{"compound": "Sr3Cr2O8", "space_group": "P-1", "method": "r²SCAN+U", "electron DOS effective mass [m0]": 4.9, "effective conduction band density of states (300 K) [cm^-3]": 2.7e+20, "energy of the next same-spin conduction band above the lowest conduction band [eV]": 0.04, "energy distance to the bottom of the conduction band of opposite spin [eV]": 0.87, "hole effective mass m_p* [m0]": 5.9, "hole DOS effective mass [m0]": 4.3}
{"compound": "Sr6As3N", "space_group": "P21/c", "method": "r²SCAN+rVV10", "electron DOS effective mass [m0]": 0.20, "effective conduction band density of states (300 K) [cm^-3]": 2.2e+18, "CB1–CB2 separation [eV]": 0.61, "hole effective mass m_p* [m0]": 2.3, "hole DOS effective mass [m0]": 4.5, "valence band effective density of states N_v at 300 K [cm^-3]": 2.4e+20}
{"compound": "BiRuF6", "space_group": "R-3, #148", "method": "DFT-r2SCAN", "electron DOS effective mass [m0]": 27, "effective conduction band density of states (300 K) [cm^-3]": 3.5e+21, "energy of the next same-spin conduction band above the lowest conduction band [eV]": 0.98, "hole effective mass m_p* [m0]": 26, "hole DOS effective mass [m0]": 20, "valence band effective density of states N_v at 300 K [cm^-3]": 2.2e+21}
{"compound": "Pb2V2O5(SeO3)2", "space_group": "P-1", "method": "DFT-r2SCAN", "electron DOS effective mass [m0]": 9.1, "effective conduction band density of states (300 K) [cm^-3]": 6.9e+20, "CB1–CB2 separation [eV]": 0.01, "hole effective mass m_p* [m0]": 3.1, "hole DOS effective mass [m0]": 4.7, "valence band effective density of states N_v at 300 K [cm^-3]": 2.6e+20}
{"compound": "Na2AgRhBr6", "space_group": "R3, #146", "method": "r²SCAN+rVV10", "electron DOS effective mass [m0]": 3.1, "effective conduction band density of states (300 K) [cm^-3]": 1.4e+20, "CB1–CB2 separation [eV]": 0.64, "hole effective mass m_p* [m0]": 4.6, "hole DOS effective mass [m0]": 8.1, "valence band effective density of states N_v at 300 K [cm^-3]": 5.8e+20}
{"compound": "Ca2VN3", "space_group": "Cmce, #64", "method": "DFT-r2SCAN", "electron DOS effective mass [m0]": 1.2, "effective conduction band density of states (300 K) [cm^-3]": 3.4e+19, "CB1–CB2 separation [eV]": 0.20, "hole effective mass m_p* [m0]": 0.72, "hole DOS effective mass [m0]": 1.7, "valence band effective density of states N_v at 300 K [cm^-3]": 5.6e+19}
{"compound": "Sc(NH3)2Cl3", "space_group": "P-1", "method": "r²SCAN+rVV10", "electron DOS effective mass [m0]": 5.8, "effective conduction band density of states (300 K) [cm^-3]": 3.5e+20, "CB1–CB2 separation [eV]": 0.00, "hole effective mass m_p* [m0]": 10, "hole DOS effective mass [m0]": 13, "valence band effective density of states N_v at 300 K [cm^-3]": 1.2e+21}
{"compound": "NiFeO3", "space_group": "R3, #146", "method": "r²SCAN+U", "electron DOS effective mass [m0]": 6.2, "effective conduction band density of states (300 K) [cm^-3]": 3.9e+20, "energy of the next same-spin conduction band above the lowest conduction band [eV]": 0.23, "energy distance to the bottom of the conduction band of opposite spin [eV]": 1.04, "hole effective mass m_p* [m0]": 3.9, "hole DOS effective mass [m0]": 8.2}
{"compound": "CoCl2·H2O", "space_group": "Pna2_1, #33", "method": "r²SCAN+U+rVV10", "electron DOS effective mass [m0]": 21, "effective conduction band density of states (300 K) [cm^-3]": 2.4e+21, "energy of the next same-spin conduction band above the lowest conduction band [eV]": 0.00, "hole effective mass m_p* [m0]": 1.5, "hole DOS effective mass [m0]": 4.3, "valence band effective density of states N_v at 300 K [cm^-3]": 2.2e+20}
{"compound": "Na2CdSi2O6", "space_group": "Pmn21", "method": "DFT-r2SCAN", "electron DOS effective mass [m0]": 0.47, "effective conduction band density of states (300 K) [cm^-3]": 8e+18, "CB1–CB2 separation [eV]": 1.18, "hole effective mass m_p* [m0]": 5.1, "hole DOS effective mass [m0]": 6.4, "valence band effective density of states N_v at 300 K [cm^-3]": 4.1e+20}
{"compound": "lead manganite", "space_group": "C2/c, #15", "method": "r²SCAN+U", "electron DOS effective mass [m0]": 8.8, "effective conduction band density of states (300 K) [cm^-3]": 6.5e+20, "energy of the next same-spin conduction band above the lowest conduction band [eV]": 0.03, "hole effective mass m_p* [m0]": 1.7, "hole DOS effective mass [m0]": 3.5, "valence band effective density of states N_v at 300 K [cm^-3]": 1.6e+20}
{"compound": "Rb2VCl4", "space_group": "I4/mmm, #139", "method": "r²SCAN+U+rVV10", "electron DOS effective mass [m0]": 2.9, "effective conduction band density of states (300 K) [cm^-3]": 1.2e+20, "energy of the next same-spin conduction band above the lowest conduction band [eV]": 0.22, "hole effective mass m_p* [m0]": 7.9, "hole DOS effective mass [m0]": 9.0, "valence band effective density of states N_v at 300 K [cm^-3]": 6.8e+20}